Computed values

| crystal | symmetry | functional | result |
|---|---|---|---|
| MgYLa2N | P4/mmm, no. 123 | r2SCAN+rVV10 | volume of the conventional unit cell 130.3 Å³; number of atoms in the cell 5 |
| Ga2AlAu3Te6 | Cm, no. 8 | PBE | unit-cell volume 789.2 Å³; number of formula units Z 2 |
| SnPbI6 | R3, no. 146 | MACE-MPA-0+D3(BJ) (machine-learned potential) | volume of the conventional unit cell (hexagonal axes, Z = 3) 997.0 Å³ |
| CdFe2Ti | P4/mmm, no. 123 | MACE-MPA-0 (machine-learned potential) | unit cell volume (Z = 1) 57.63 Å³ |
| AlGa3P2N2 | Amm2, no. 38 | PET-OMat-S (machine-learned potential) | volume of the conventional unit cell 251.7 Å³; number of atoms in the cell 16 |
| α-dimagnesium tricarbide | - | PBEsol | volume of the unit cell 124.8 Å³; number of formula units Z 2 |
| Pb2CaO2Cl2 | C2/m, no. 12 | rVV10 | unit cell volume 320.6 Å³; number of formula units Z 2 |
| TaBiSr2O6 | Amm2, no. 38 | SevenNet-0 (machine-learned potential) | unit cell volume (Z = 2) 349.1 Å³ |
| Cu2Li3Zr3 | P-62m, no. 189 | r2SCAN | unit cell volume 148.9 Å³; number of formula units Z 1; volume per atom 18.61 Å³ |
| elpasolite-type GaK2NaF6 | Fm-3m, no. 225 | PET-MAD-S 1.6 (machine-learned potential) | unit cell volume (40 atoms) 553.1 Å³ |
| BNH5I | Cmc21 | r2SCAN+D3(BJ) | conventional cell volume 392.4 Å³; number of atoms in the cell 32 |
| GaLuLi2 | Fm-3m, no. 225 | r2SCAN | cell volume (16 atoms) 269.4 Å³ |
| CrNbCN | P3m1, no. 156 | PBEsol | cell volume (Z = 1) 38.14 Å³ |
| PbCd4Se5 | I4/mmm | r2SCAN | unit cell volume (Z = 2) 487.1 Å³ |
| Hg5Cd3S6Se2 | P3m1, no. 156 | PBEsol | unit-cell volume 415.1 Å³; number of formula units Z 1; volume per atom 25.94 Å³ |
| Zn6SeSTe4 | I222, no. 23 | PBEsol | volume of the conventional unit cell (Z = 2) 549.9 Å³ |
| Ga2InP3 | C2/m, no. 12 | PET-OMAD-S (machine-learned potential) | unit cell volume (Z = 4) 522.8 Å³; volume per atom 21.78 Å³ |
| NbYTlO2 | P1, no. 1 | r2SCAN | cell volume 1452 Å³; number of formula units Z 16 |
| CuAuMg2 | Fm-3m, no. 225 | LDA | conventional cell volume (16 atoms) 249.8 Å³ |
| SnSeS | P3m1, no. 156 | HSE06 | unit cell volume 83.34 Å³; number of formula units Z 1; volume per atom 27.78 Å³ |
| BaPbZr2O6 | Amm2 | PBE | unit-cell volume (Z = 2) 301.6 Å³ |
| Ir5TiP | P4/mmm, no. 123 | vdW-DF-C09 | conventional cell volume (Z = 1) 100.2 Å³ |
| Re2O7 (dirhenium heptoxide) | P212121, no. 19 | optB88-vdW | unit-cell volume 1045 Å³; number of formula units Z 8 |
| ordered Hf1.5Zr1.5N2 | C2/m, no. 12 | PET-OMAD-S (machine-learned potential) | unit-cell volume (20 atoms) 277.6 Å³ |